Crystal, Space group, Case, Functional, Isomer shift (IS) at the Ru site relative to Ru metal [mm/s], Signed quadrupole coupling constant (QCC) of Ru [mm/s], V_zz(Ru) [×10²¹ V/m²], (V_xx − V_yy)/V_zz at the Ru site
RuLa2PN, #129, 99Ru Mössbauer effect, r²SCAN, -0.35, 0.24, 3.10, 0.00